Simulation summary

We ran r2SCAN+D3(BJ) on tantalum tungsten vanadium sulfide (TaWV2S8) (Pmm2, orthorhombic) (+2.4% biaxial strain parallel to (010)) and found that its longest V–neighbour distance in the first coordination sphere is 2.430 Å and its (010) out-of-plane strain is -0.763 %.